{"formula": "NaLa7Ta7IO32", "sg": "P1", "xc": "r2SCANh", "conventional cell volume (Z = 1) [Å³]": 650.9}
{"formula": "Cu2SnS2", "sg": "Pm", "xc": "DFT (r2SCAN)", "unit-cell volume [Å³]": 99.50, "number of atoms in the cell": 5}
{"formula": "Hf3Mo3SiAs2", "sg": "P-62m", "xc": "DFT (r2SCAN)", "cell volume V (Z = 1) [Å³]": 149.6}
{"formula": "CsLuNb6Cl18", "sg": "P-31c", "xc": "DFT (r2SCAN)", "conventional cell volume (52 atoms) [Å³]": 1297, "volume per atom [Å³]": 24.95}